| compound | symmetry | method | result |
|---|---|---|---|
| In2AlO4 | R-3m | r²SCAN | ρ 6.31 g/cm^3; energy above the lowest-energy combination of other phases 99 meV per atom; cohesive energy 5.01 eV per atom |
| HHgOF | Pmn21 | r²SCAN | ρ 7.853 g/cm^3; mean nearest-neighbor separation 1.485 Å; a-axis length 3.632 Å; b-axis lattice constant 5.681 Å; lattice parameter c 4.849 Å; mean Hg–neighbor distance (6 nearest neighbors) 2.371 Å |